Computed values

FeTa4Te4 (Pbam) was studied in r²SCAN+rVV10, where its states at the Fermi level per eV per atom of its element (Fe 3d) equals 0.26, its states at the Fermi level per eV per atom of its element (Ta 5d) equals 0.36, its states at the Fermi level per eV per atom of its element (Te 5s) equals 0.001 and its states at the Fermi level per eV per atom of its element (Te 5p) equals 0.13.
ZrTiO4 (I-4m2) was studied in PBEsol, where its formation energy equals -3.27 eV/atom. Measurements on ZrTiO4 (Pbcn) find a formation enthalpy of -2024.1 kJ/mol (298 K).
Within r²SCAN+rVV10 with HSE06 band edges, P63/mmc Ru(10-10) on Fm-3m LaP(100) (remark: this method failed a lab check: a barrier's change between two metals on one substrate) is found to have an electron barrier of -0.32 eV and a hole barrier of 0.39 eV.
Within r2SCAN, ScRhPdBi (F$\bar{4}$3m, No. 216) is found to have a mean Bader charge (Sc) of 1.59 e, a mean Bader charge (Rh) of -0.98 e, a mean Bader charge (Pd) of -0.70 e and a mean Bader charge (Bi) of 0.08 e.
AlPS$_4$ (I$\bar{4}$, No. 82) was studied in r2SCAN, where its elastic constant (C16) equals 1.8 GPa.
Nitrogen substituting for oxygen next to carbon substituting for oxygen in monoclinic ZrO$_2$ was studied in HSE06 (remark: C_O–N_O(+7) may not be converged; a level of C_O–N_O may be missing; shallow levels aren't counted), where its highest stable charge equals 7 e.
Within G0W0 from HSE06 with spin-orbit coupling, Cs$_2$Th$_2$Te$_5$ (Cmce, No. 64) is found to have an inversion energy by G0W0 (negative if inverted) of 0.70 eV and a margin of the class by G0W0 of 0.70 eV.
Within r2SCAN, SrPd$_2$Ag$_3$ (P6/mmm, No. 191) is found to have a field gradient Vzz (Sr) of 7.24 ×10²¹ V/m², a field gradient's asymmetry (Sr) of 0.00, a quadrupole coupling size (Sr) of 53.4 MHz, a highest NQR line (Sr) of 8.90 MHz, a field gradient Vzz (Pd) of -4.92 ×10²¹ V/m² and a field gradient's asymmetry (Pd) of 0.00.
Within r²SCAN+rVV10, a Ba$_2$Nb$_5$O$_9$(001) (P4/mmm)/PdGa(100) (P2$_1$3) junction is found to have a work of separation of 1.16 J/m², a shortest distance across of 2.99 Å and a contact potential of -2.81 eV.
Within r2SCAN, PbFCl-type PmOCl is found to have a mean Bader basin volume (Pm) of 16.5 Å³, a mean Bader basin volume (O) of 12.5 Å³ and a mean Bader basin volume (Cl) of 25.6 Å³.
Within r2SCAN, CrNi$_7$ (P4/mmm, No. 123) is found to have a log moment slope with log volume of 1.94.
Aea2 Si2CN4(100) on F-43m InP(110) was studied in r²SCAN+rVV10, where its work of separation equals 0.957 J/m², its shortest distance across equals 2.15 Å and its interface dipole equals 0.590 eV.